Computed values

BiRh23Nb8 (space group P4/mmm) by r2SCAN → unit cell volume (32 atoms) 472.3 Å³
In2SbAs (space group P1) by PBEsol → unit cell volume 376.1 Å³, number of formula units Z 3, volume per atom 31.34 Å³
AlGa3In2As6 (space group P3m1) by LDA → conventional cell volume (Z = 1) 288.2 Å³
GeSi3C3Sn (space group Cm) by PET-OMAD-S (machine-learned potential) → volume of the conventional unit cell 223.2 Å³, number of atoms in the cell 16
InGaScAsS3 (space group Cm) by PBEsol → volume of the unit cell 362.1 Å³, number of atoms in the cell 14
VB2O4 (space group C2/c) by HSE06 → unit cell volume (28 atoms) 222.9 Å³
PtTl2S2 (space group Cmce) by r²SCAN+rVV10 → conventional cell volume (20 atoms) 465.8 Å³
SnSe3 (space group P21/m) by PET-MAD-S 1.6 (machine-learned potential) → volume of the conventional unit cell 225.7 Å³, number of atoms in the cell 8
bixbyite-type Tm2S3 by rev-vdW-DF2 → cell volume V (80 atoms) 1934 Å³, volume per atom 24.17 Å³
CdI2-type HfS2 by rev-vdW-DF2 → unit-cell volume 66.30 Å³, number of atoms in the cell 3, volume per atom 22.10 Å³
MoReO6 (space group P4/mmm) by r2SCAN → unit cell volume 107.9 Å³, number of formula units Z 1, volume per atom 13.49 Å³
Ca2SrBa3S6 (space group Cm) by r2SCAN → unit cell volume (24 atoms) 688.9 Å³
La5TiSe4 (space group I4/m) by PBEsol → volume of the conventional unit cell (20 atoms) 556.8 Å³
Co6GeSi5 (space group Pmm2) by CHGNet 0.3.0 (machine-learned potential) (remark: doubtful: it relaxed to a cell whose proportions differ from the given one's by over 8%) → conventional cell volume 144.0 Å³, number of atoms in the cell 12
MgHf3C4 (space group Pm-3m) by HISS → unit cell volume (Z = 1) 99.58 Å³
Cd2MgSeTe2 (space group P3m1) by revTPSS → conventional cell volume 195.3 Å³, number of atoms in the cell 6
RhAu2Zn4 (space group I4/mmm) by OFR2 → volume of the unit cell 221.0 Å³, number of formula units Z 2, volume per atom 15.78 Å³
In3Al2P4Sb (space group R3m) by SevenNet-l3i5 (machine-learned potential) → cell volume V (hexagonal axes, 30 atoms) 776.2 Å³
ZnCu2Mg3Si2 (space group P3m1) by HISS+SOC → volume of the conventional unit cell 132.5 Å³, number of formula units Z 1
CoSbO4 (space group I-4m2) by PBE → unit cell volume 143.5 Å³, number of atoms in the cell 12
antifluorite Na2Se by PBE → unit cell volume 319.6 Å³, number of formula units Z 4
Ga8Ag3Tb3 (space group Immm) by r2SCAN → cell volume V 526.4 Å³, number of formula units Z 2
Al3Co (space group Pm-3m) by PET-OMat-S (machine-learned potential) → unit-cell volume (Z = 1) 54.34 Å³
In2ScGaN4 (space group Cmmm) by PBEsol → cell volume V 183.8 Å³, number of formula units Z 2, volume per atom 11.49 Å³